DFT results

Q: What does r2SCAN+rVV10 give for ordered Ge0.75Si0.25Nb2Te4 (P-1, No. 2)?
A: The unit cell volume (28 atoms) is 740.6 Å³.